First-principles data

Crystal	Symmetry	System	Functional	Remark	Mass enhancement m*/m from DFT+DMFT	γ per formula unit (DMFT) [mJ/(mol K²)]
orthorhombic Ni3CuO6	#65	double counting: following, bands: pbesol, kelvin: 600	PBEsol+DMFT at 600 K with no U on the anions, paramagnetic	with its metals' d counts shifted unequally	1.10	7.3